PET-MAD-S 1.6 (machine-learned potential) run on Al4SeS3 (Pm) finished: cell volume = 190.8 Å³, number of formula units Z = 1, volume per atom = 23.85 Å³
r2SCAN run on Sc3CdIr4Rh4Al4 (P-43m) finished: unit-cell volume = 238.6 Å³, number of formula units Z = 1
PBEsol run on Mg6AgAl (I4/mmm) finished: volume of the conventional unit cell = 328.2 Å³, number of atoms in the cell = 16
PBE run on CoNi2Si6 (P-3m1) finished: cell volume V = 117.9 Å³, number of atoms in the cell = 9